Computed values

r²SCAN gives Ag3 Se2 in C2/m, no. 12 a CIELAB lightness L* of 64, an a* value of -1, a CIELAB b* of -3 and a metric chroma C*ab of 3.

r²SCAN gives Au1 Ga1 Y1 in Pnma, no. 62 a CIELAB lightness L* of 75, an a* value of 1, a CIELAB b* of 7 and a metric chroma C*ab of 7.

r²SCAN predicts that NiRhAu2 in P4mm has a CIELAB lightness L* of 87, an a* value of -2, a CIELAB b* of 6 and a metric chroma C*ab of 6.

r²SCAN gives Ca3MgGa3 in Cmcm a CIELAB lightness L* of 85, an a* value of -2, a CIELAB b* of 11 and a metric chroma C*ab of 11.

r2SCAN+rVV10 gives Hg4ZnTe5 in R3m a CIELAB lightness L* of 68, an a* value of 0.00, a CIELAB b* of 7 and a metric chroma C*ab of 7.

r²SCAN predicts that Zr4Ru5Al in P4/mmm has a CIELAB lightness L* of 76, an a* value of 0.00, a CIELAB b* of -1 and a metric chroma C*ab of 1.

r²SCAN gives Ir4 Sc1 Sr1 in F-43m, no. 216 a CIELAB lightness L* of 88, an a* value of 2, a CIELAB b* of -2 and a metric chroma C*ab of 2.

r²SCAN predicts that Co2 Ga1 Y1 in R-3m, no. 166 has a CIELAB lightness L* of 79, an a* value of 1, a CIELAB b* of 8 and a metric chroma C*ab of 8.